compound	space group	functional	remark	result
SiSe2	P-3m1	HSE06+D3	-	conventional cell volume 64.79 Å³; number of atoms in the cell 3; volume per atom 21.60 Å³
Ga3B2P5	Imm2, No. 44	SevenNet-0 (machine-learned potential)	-	volume of the conventional unit cell (Z = 2) 332.3 Å³; volume per atom 16.62 Å³
nickel osmium chloride NiOsCl6	C2, No. 5	LDA	-	volume of the unit cell (16 atoms) 321.5 Å³
lanthanum ruthenium rhodium arsenide La4Ru12Rh3As49	R-3, No. 148	r2SCAN	-	unit cell volume (hexagonal axes) 3792 Å³; number of atoms in the cell 204
manganese nickel phosphide MnNi2P2	P-4m2, No. 115	r2SCAN+rVV10	-	unit cell volume 73.20 Å³; number of atoms in the cell 5
Mn-Fe-Pt-Pd compound Mn4FePtPd4	P4mm, No. 99	HISS	not the ground state	unit cell volume (Z = 1) 154.5 Å³; volume per atom 15.45 Å³
Y-Co-Ga compound Y3Co2Ga	P4/mmm, No. 123	SevenNet-l3i5 (machine-learned potential)	-	volume of the unit cell (6 atoms) 121.2 Å³
double perovskite NbErSr2O6	-	r2SCAN+rVV10	-	cell volume 276.0 Å³; number of formula units Z 2
chalcopyrite BeSiN2	-	r2SCAN	-	conventional cell volume (Z = 4) 133.1 Å³; volume per atom 8.320 Å³
YGeTe3	P-31m, No. 162	r2SCAN+D3(BJ)	-	unit-cell volume 337.2 Å³; number of atoms in the cell 10
CuAu-ordered GaAlAs2	P-4m2	r2SCAN	-	conventional cell volume 91.25 Å³; number of formula units Z 1
iridium nickel aluminum carbide Ir2Ni4Al2C	P4/mmm, No. 123	r2SCAN	-	unit cell volume 105.3 Å³; number of atoms in the cell 9
Ni2CuSb	Fm-3m	PBEsol	-	unit cell volume (Z = 4) 205.5 Å³
lanthanum germanide La5Ge4	Pnma, No. 62	r2SCAN	-	unit cell volume (36 atoms) 1043 Å³; volume per atom 28.97 Å³
Au2MgGeO4	I-4, No. 82	PBEsol	-	volume of the conventional unit cell (Z = 2) 220.8 Å³; volume per atom 13.80 Å³
Zr-Nb compound ZrNb	Pmmn, No. 59	r2SCAN	-	conventional cell volume 165.0 Å³; number of formula units Z 4
Cu3ZnInSnO6	P21	HSE06	-	conventional cell volume 386.2 Å³; number of formula units Z 2
Pb3STe2	Fmmm	MACE-MPA-0 (machine-learned potential)	-	conventional cell volume 787.1 Å³; number of formula units Z 4
lithium thallium antimonide Li2TlSb	Fm-3m, No. 225	r2SCAN	-	cell volume 349.9 Å³; number of formula units Z 4; volume per atom 21.87 Å³
In3As2Sb	P2/m, No. 10	PET-MAD-S 1.6 (machine-learned potential)	-	cell volume 296.9 Å³; number of formula units Z 2; volume per atom 24.74 Å³
Rb4STe	R-3m	r2SCAN	-	cell volume (hexagonal axes) 818.1 Å³; number of atoms in the cell 18
calcium iron oxide Ca3Fe2O7	Cmc2_1, No. 36	r2SCAN	-	unit cell volume 541.4 Å³; number of formula units Z 4
cesium europium fluoride CsEuF4	Pnma, No. 62	r2SCAN	-	cell volume V (24 atoms) 403.0 Å³
V-Ru-Pt compound V2RuPt	Cmmm, No. 65	r2SCAN	-	unit cell volume (16 atoms) 220.4 Å³
rock-salt NaBr	Fm-3m	vdW-DF3-opt2	-	unit cell volume (8 atoms) 207.6 Å³
zirconium ruthenium platinum germanide Zr4Ru3PtGe4	Pm, No. 6	PET-OMat-S (machine-learned potential)	-	cell volume V 205.3 Å³; number of formula units Z 1
GeVCSn	P3m1, No. 156	PET-OMat-S (machine-learned potential)	not the ground state	cell volume 74.45 Å³; number of formula units Z 1
yttrium titanium oxide YTiO3	P6_3/mmc, No. 194	SevenNet-l3i5 (machine-learned potential)	-	conventional cell volume (Z = 2) 130.2 Å³; volume per atom 13.02 Å³
sodium lithium tin oxide Na2Li2SnO4	C2/m, No. 12	MACE-MPA-0 (machine-learned potential)	-	unit-cell volume 224.8 Å³; number of atoms in the cell 18
Fe-Co-Ni-Pd compound Fe2Co4Ni3Pd	P1, No. 1	PBEsol	-	unit-cell volume (Z = 1) 110.2 Å³; volume per atom 11.02 Å³
ordered Al0.5In0.5N	Pmc2_1, No. 26	PET-OMat-S (machine-learned potential)	-	cell volume (8 atoms) 104.8 Å³
In2B2Al3P7	R3m, No. 160	PET-OMat-S+D3(BJ) (machine-learned potential)	-	volume of the conventional unit cell (hexagonal axes) 800.6 Å³; number of atoms in the cell 42